DFT results

LiMnC (space group P4/nmm), double counting: fixed, bands: pbesol, kelvin: 600
functional: PBEsol+DMFT at 600 K with a fixed double counting
DMFT magnetic-ion character of the band-edge states (lesser of the two edge values, 0 if there is no gap or a broad band defines it): 0.00 %
electronic heat capacity coefficient by DMFT: 20.1 mJ/(mol K²)